DFT results

tetragonal La2NiZnC (P4/mmm) | r2SCAN+rVV10 | near-Fermi-level density of states (DOS, window half-width ≈ 0.2 eV): 0.801 states/eV per atom
scheelite ZrGeO4 | B3LYP | calculated direct gap E_g^dir: 6.10 eV
triclinic C4H15N9O12 (P-1) | r2SCAN+rVV10 | ⟨q_Bader⟩(C): 0.75 e | ⟨q_Bader⟩(H): 0.49 e | ⟨q_Bader⟩(O): -0.63 e | ⟨q_Bader⟩(N): -0.31 e
orthorhombic La2SiO4Se (Pbcm), Zr_La, 4d site at (0.38, 0.54, 0.25) | r2SCAN with HSE06 band edges | donor level (1+/0) above E_v: 2.01 eV | donor ionization energy (1+/0): 1.75 eV | acceptor ionization energy (0/1-): 2.67 eV | acceptor level (0/1-) below E_c: 1.08 eV | double acceptor level (1-/2-) above E_v: 3.13 eV | double acceptor level (1-/2-) below E_c: 0.63 eV
rhombohedral BaAl2O(BO3)2 (R32), O_i | r2SCAN with HSE06 band edges | unpaired-spin count for q = +1: 1 | unpaired-spin count for q = 0: 0.00 | unpaired-spin count for q = -1: 1 | unpaired-spin count for q = -2: 0.00
a-P5Se51S44 (at.%) | r2SCAN+rVV10 (remark: a learned potential made the glass; this method failed its lab check; its conductivities tend to be low) | AF thermal conductivity at 600 K: 0.128 W/(m K)
cubic KCaCl3 (Pm-3m) | r2SCAN+rVV10 | E_form: -2.6 eV atom⁻¹; vs lab value: KCaCl3 (orthorhombic, Pnma): formation enthalpy = -1244.3 kJ/mol, or -2.5793 eV/atom (298 K)
PrCoGe2 (Cmcm) | r2SCAN+rVV10 | calculated density: 7.72 g/cm3 | ΔE vs. competing phases: -20 meV/atom | Fermi-level density of states: 0.39 per eV per atom